Calculated properties

Q: What does r2SCAN give for BiIn3Te2 (I4/mmm)?
A: The ρ(300 K) is 24.0 μΩ-cm.

Task: estimate the r2SCAN result for BaB2PbO6 (R-3) ((10-10) in-plane biaxial strain of +2%).
Answer: cell parameter along the c axis 18.57 angstrom, volumetric mass density 5.467 g/cm3, average nearest-neighbor distance 1.592 angstrom, minimum first-shell distance around Ba 2.720 angstrom, d_max from Ba to its first coordination shell 2.750 angstrom and (10-10) out-of-plane strain -1.700 %

Task: estimate the r2SCAN result for a neutral Pt vacancy in NiAs-type PtSb (P63/mmc) (Pt-rich).
Answer: formation energy 0.67 eV

Q: What does r2SCAN give for BaHSCl (P6_3mc)?
A: The static dielectric constant κ is 7.7.